Calculated properties

r2SCAN meta-GGA gives triclinic CrV₃S₆ (chromium vanadium sulfide) (P-1) a net magnetization of 0.0 μB per atom. r2SCAN meta-GGA predicts that Ca2HfTiO6 (P21/c) has an average Bader volume of Ca of 11.5 Å³, an average Bader volume of Hf of 9.7 Å³, an average Bader volume of Ti of 6.8 Å³ and an average Bader volume of O of 13.3 Å³.